DFT results

When KMg₄Bi₃ in P4/mmm is calculated with r2SCAN, the unit cell volume is 256.7 Å³ and the number of formula units Z is 1.
When La₂Pt in Pnma is calculated with r2SCAN, the unit-cell volume (Z = 4) is 383.0 Å³.
We ran r2SCAN on FeBeSi₂ in Fm3̄m and found that its volume of the conventional unit cell (Z = 4) is 163.8 Å³.
When Mn₂Ni₄GaGe in P4/mmm is calculated with r2SCAN, the unit cell volume is 96.08 Å³, the number of atoms in the cell is 8 and the volume per atom is 12.01 Å³.
We ran MEAM (force field) on Fe₄Co in Fmmm and found that its unit cell volume (20 atoms) is 232.0 Å³ and its volume per atom is 11.60 Å³.
When ZrPt₈ in I4/mmm is calculated with GFN1-xTB (tight binding), the unit cell volume is 323.7 Å³, the number of formula units Z is 2 and the volume per atom is 17.98 Å³.
When CuInSiTe4 in I-4 is calculated with PBEsol+D3(BJ), the volume of the unit cell (Z = 2) is 410.5 Å³.
We ran PET-OMAD-S (machine-learned potential) on Cu₂HgSiSeTe₃ in P1 and found that its unit cell volume is 421.2 Å³ and its number of atoms in the cell is 16.
We ran PBE on MoSiC₂ in P3m1 and found that its cell volume V (Z = 2) is 92.71 Å³.
When HfSSe in P3m1 is calculated with PBE+D3(BJ), the unit cell volume (Z = 1) is 68.91 Å³.
When Cu2HgZrSe2Te2 in Fmm2 is calculated with MS0, the unit cell volume is 857.6 Å³ and the number of formula units Z is 4.
We ran r2SCAN on Ba3Sb2P4 in P21 and found that its volume of the unit cell is 561.2 Å³, its number of atoms in the cell is 18 and its volume per atom is 31.18 Å³.